Li$_{3}$Pa$_{3}$VSe$_{8}$ (No. 166) was studied in r2SCAN, where its net spin moment equals 0.5 μB/atom.
Within r²SCAN+rVV10, AgInO(AsO4) (Pnma) is found to have a V/N of 14 Å^3/atom.
Within MACE-MPA-0 (machine-learned potential), RePd$_{4}$Ag (No. 47) is found to have a ΔE$_{f}$ of 0.0 eV atom⁻¹.
Within r²SCAN+D4, NaSe (No. 189) (remark: doubtful: it includes the strain energy of another functional's geometry) is found to have a ΔE$_{f}$ of -1.0 eV atom⁻¹. In experiments on it, the formation enthalpy is -194.2 kJ/mol.
Pt$_{7}$Ga (No. 225) was studied in r2SCAN, where its optical dielectric constant (real part, 633 nm) equals -14 and its absorptive part ε$_{2}$ of the complex permittivity for 633 nm light equals 21.
Ta$_{2}$W$_{5}$ (No. 166) was studied in r²SCAN+D3(BJ)-ATM+SOC, where its electronic density of states near the Fermi level (within about 0.2 eV) equals 0.344 states/eV per atom.
Y$_{3}$AgAl$_{3}$Si$_{2}$ (No. 189) was studied in r2SCAN, where its avg. Bader charge (Y) equals 1.55 e, its avg. Bader charge (Ag) equals -2.01 e, its avg. Bader charge (Al) equals 0.66 e and its avg. Bader charge (Si) equals -2.32 e.
Within r2SCAN, CaMg$_{9}$Pt$_{2}$ (No. 141) is found to have an unscreened intraband plasma energy of 3.74 eV, an unscreened plasma energy (minimum over polarisation directions) of 3.48 eV, a lowest plasmon energy of 10.93 eV, a localised surface plasmon Q factor (−ε$_{1}$/ε$_{2}$) for 633 nm light of 1.2, a solar absorptance α$_{s}$ (opaque) of 23 % and a visible light transmittance of a 10 nm film of 32 %.
Within r2SCAN, RhPd$_{3}$As$_{2}$ (No. 72) is found to have an electric field gradient V$_{zz}$ at Rh of 1.90 ×10²¹ V/m², a rhodium electric field gradient (EFG) asymmetry parameter of 0.22, an electric field gradient V$_{zz}$ at As of -9.91 ×10²¹ V/m², an arsenic electric field gradient (EFG) asymmetry parameter of 0.21, a magnitude of e²qQ/h at the As site of 74.5 MHz and a highest-frequency As NQR line of 37.5 MHz.
Ca2Pd3PtSb4 (P-4m2) was studied in r2SCAN, where its ρλ along the worst axis equals 27.9 ×10⁻¹⁶ Ω m².
Within r2SCAN, TiCuSn (P63mc) is found to have a ρλ along the worst axis of 73.0 ×10⁻¹⁶ Ω m².
Within r2SCAN, ThPt (No. 63) is found to have a V/N of 25 Å^3/atom.
Within r²SCAN + SOC, NaBiW$_{2}$O$_{8}$ (No. 82) is found to have a magnitude of the valence-band spin splitting of 53 meV and a conduction-band spin splitting of 240 meV.
Holes in monoclinic Cu2MgSiTe3S (Cm) was studied in HSE06 + SOC, where its S (300 K, doping 1e+18 cm⁻³) equals 414 μV K⁻¹, its S (300 K, doping 1e+19 cm⁻³) equals 228 μV K⁻¹, its S (300 K, doping 1e+20 cm⁻³) equals 108 μV K⁻¹ and its S (300 K, doping 1e+21 cm⁻³) equals 54 μV K⁻¹.
Within r²SCAN + SOC, hole-type charge carriers in Cu$_{2}$BeSnSe$_{4}$ (No. 82) (remark: The undoped crystal's own electrons and holes change the coefficient by 10 μV/K or more up to 10¹⁸ per cm³ at 600 K and up to 10¹⁹ at 900 K, and the second set's often at heavier doping and lower temperature too. Those values, of which some even have their sign reversed, hang on the gap, and on giving electrons and holes the same relaxation time. r2SCAN usually makes a gap too narrow. HSE06 gives these bands a gap of 1.12 eV) is found to have a S (600 K, doping 1e+18 cm⁻³) of 211 μV K⁻¹, a S (600 K, doping 1e+19 cm⁻³) of 472 μV K⁻¹, a S (600 K, doping 1e+20 cm⁻³) of 290 μV K⁻¹ and a S (600 K, doping 1e+21 cm⁻³) of 130 μV K⁻¹.
Within r²SCAN+rVV10 shifted to the HSE06 gap, antifluorite K$_{2}$S is found to have an energy at which direct absorption first reaches 10 per micrometre of 4.10 eV, a coefficient of direct absorption for 589 nm light of 0.00 per μm and a η$_{max}$ of an ideal 0.5 μm thick solar cell (direct transitions only) of 0.9 %.